Sm2Co15Ga2 in R-3m / r2SCAN meta-GGA / volume of the unit cell (hexagonal axes, Z = 3) 743.9 Å³
tetragonal WNi5Al4 in P4/mmm / PET-MAD-S 1.6 (machine-learned potential) / volume of the unit cell (10 atoms) 119.3 Å³